DFT results

formula & space group & system & theory & maximum PF/τ at 300 K [×10¹⁰ W/(m K² s)] & maximum PF/τ at 600 K [×10¹⁰ W/(m K² s)] & maximum PF/τ at 900 K [×10¹⁰ W/(m K² s)] \\
\hline
NaSi & C2/c & electrons & HSE06 + SOC & 20 & 56 & 82 \\
cubic Se2 Sn1 & Fd$\bar{3}$m & hole carriers & HSE06 + SOC & 65 & 92 & 110 \\